First-principles data

r²SCAN+rVV10 with HSE06 band edges run on Pnma Ni2Si(100) on P21/c BaO2H2(001) (remark: this method failed a lab check: a barrier's change between two metals on one substrate) finished: n-type Schottky barrier = 2.13 eV, p-type Schottky barrier = 4.34 eV
r²SCAN+rVV10 with HSE06 band edges run on monolayer SnS2 on a NbS2 electrode (remark: this method failed a lab check: a barrier's change between two contacts, against spectra) finished: n-type Schottky barrier = 1.22 eV, p-type Schottky barrier = 1.25 eV
r²SCAN+rVV10 with HSE06 band edges run on R-3m LiPb(11-20)/Ia-3 In2O3(110) Schottky contact (remark: this method failed a lab check: a barrier's change between two metals on one substrate) finished: n-type Schottky barrier = -0.13 eV, p-type Schottky barrier = 2.73 eV
r²SCAN+rVV10 with HSE06 band edges run on P63/mmc PtSn(10-10)/P63/mmc AgAlO2(10-10) Schottky contact (remark: this method failed a lab check: a barrier's change between two metals on one substrate) finished: n-type Schottky barrier = 0.49 eV, p-type Schottky barrier = 2.39 eV